## tetragonal Sn$_{3}$Ir$_{4}$NiLa$_{2}$ (P$\bar{4}$m2)
DFT (r2SCAN) results
shortest Ir–Sn distance: 2.61 Å
shortest Ni–Ir distance: 2.61 Å
shortest La–Ir distance: 3.31 Å